{"compound": "C8N2F4(101)", "space_group": "P2_12_12_1, no. 19", "method": "r²SCAN+rVV10", "surface formation energy [J m-2]": 0.2}
{"compound": "Lu3Fe7Co2", "space_group": "R-3m", "system": "(01-15) surface", "method": "r²SCAN", "surface formation energy [J m-2]": 2.0}
{"compound": "Mn2PtO6(210)", "space_group": "P4_2/mnm, no. 136", "method": "r²SCAN", "remark": "may be polar", "surface formation energy [J m-2]": 1.6}
{"compound": "FeCo5Ge3(0001)", "space_group": "P6_3/mcm, no. 193", "method": "r²SCAN", "surface formation energy [J m-2]": 1.2}